Computed values

DFT-r2SCAN run on GaAl₆P₄As₃ (space group No. 160) finished: lowest ω_opt(Γ) (< 0 if imaginary) = 47.53 1/cm, ε∞ (isotropic average) = 7.990, orientationally averaged refractive index in the long-wavelength limit = 2.827
DFT-HSE06 run on Cu₂ZnSiS₂Te₂ (space group No. 5), +0.75% biaxial strain in the (001) plane finished: lowest ω_opt(Γ) (< 0 if imaginary) = 66.84 1/cm